| Crystal | Symmetry | Case | Theory | Remark | Result |
|---|---|---|---|---|---|
| orthorhombic LaYO3 | - | F substitutional on O, Wyckoff position 8d at (0.19, 0.57, 0.69), chemical potential limit that minimizes the defect formation energy | r2SCAN with HSE06 band edges | further charges may be stable | formation energy with Fermi level at valence band top (charge +1) -3.98 eV; formation energy with Fermi level at valence band top (charge 0) 1.35 eV; formation energy with Fermi level at valence band top (charge -1) 6.68 eV |
| CaNiGa6 | P4/mmm, no. 123 | - | r2SCAN meta-GGA | - | shear modulus 37.3 GPa; Young's modulus 96.8 GPa; Poisson ratio 0.30; density 6.09 g/cm³; hydrostatic bulk modulus 79.2 GPa; universal anisotropy index 0.16 |
| CdInSbTe | R3m, no. 160 | - | AMSET without the carriers' screening of phonons (r2SCAN's bands fitted to HSE06's, with spin-orbit coupling) | - | mobility of holes at 600 K by AMSET 92 cm²/(V s); peak power factor with holes at 600 K by AMSET 16.2 μW/(cm K²); Seebeck coefficient with 10¹⁹ holes per cm³ at 600 K by AMSET 295 μV/K; peak figure of merit with holes at 600 K for an assumed lattice 0.57; mobility of holes at 600 K by AMSET along the second-best axis 120 cm²/(V s); rate at which polar phonons scatter holes in the pure crystal at 600 K 49.4 per ps |
| ZnFeSnF6 | C2 | - | r2SCAN+U | - | formation energy -2.5 eV/atom |
| NiVF4 | P21212 | - | r2SCAN+U | - | formation energy -2.6 eV/atom |
| Gd3Ag3Si2Ge | P-62m, no. 189 | - | PBEsol+U | - | net magnetic moment 2.4 μB/atom |
| Bi2MnCrO6 | P1, no. 1 | - | r2SCAN+U | - | electron density of states mass 1.1 m_e; effective density of conduction states at 300 K 2.8e+19 per cm³; distance to the next conduction band of its spin 1.67 eV; distance to the conduction bottom of the other spin 1.51 eV; hole mass 2.5 m_e; hole density of states mass 3.9 m_e |
| Zn10Pd3O16 | Pmmm, no. 47 | - | HSE06 hybrid DFT | - | net magnetic moment 0.0 μB/atom |